We ran DFT-r2SCAN on Ru₆ZnAl₅ (space group Immm) and found that its shear modulus is 113 GPa, its Young's modulus is 289 GPa, its Poisson ratio is 0.28, its density is 8.41 g/cm³, its hydrostatic bulk modulus is 219 GPa and its universal anisotropy index is 0.38.

We ran r2SCAN+rVV10 on Re₂MoTe₆ (space group C2/m) (at 4 GPa) and found that its longest distance from Mo to its first shell of neighbours is 3.383 Å and its change in volume is -7.909 %.